Calculated properties

rhombohedral BaCaBiSbO$_{6}$ (R3) by PBEsol -> volume of the conventional unit cell (hexagonal axes) 445.3 Å³, number of formula units Z 3, volume per atom 14.84 Å³
TaSe2 (P63/mmc) by optB88-vdW -> cell volume V (Z = 2) 138.2 Å³